Calculations on CdGa$_2$SiAs$_4$ [I$\bar{4}$2m, no. 121] with r²SCAN+rVV10 yield a net magnetic moment of 0.00 μB/formula unit.
With r²SCAN, we obtain for CoFeCrS$_4$ [P4$_1$22, no. 91] a total magnetic moment per formula unit of 4.92 μB.
Calculations on LiAlCrVO$_7$ [C2, no. 5] with r²SCAN (remark: the magnetic order is undecided) yield a total spin moment of 1.00 μB/formula unit.
Calculations on Gd$_2$O$_2$Se (gadolinium oxyselenide) [P$\bar{3}$m1, no. 164] with r²SCAN (remark: other calculations of this phase find no net moment) yield a magnetic moment per formula unit of 14.0 μB.
With BEEF-vdW, we obtain for Ba3Pd8 [R3m] a total magnetization of 0.00 μB per formula unit.
Calculations on Li$_2$HfTeO$_6$ [R3, no. 146] with HSE yield a magnetic moment of 0.00 μB per formula unit.
With GGA-PBE, we obtain for Hf3Co2Ge [Fd-3m] a total magnetic moment per formula unit of 0.00 μB.
Calculations on perovskite KCoF3 [Pm-3m] with optB88-vdW (remark: in its own antiferromagnetic order) yield a net magnetic moment of 0.00 μB/formula unit.